Calculated properties

Crystal  System  Theory  Remark  q_max (most positive stable charge) [e]  min. stable charge state [e]
gallium nitride  complex of substitutional carbon on the gallium site and substitutional calcium on the gallium site  hybrid DFT (HSE06)  shallow levels aren't counted  1  0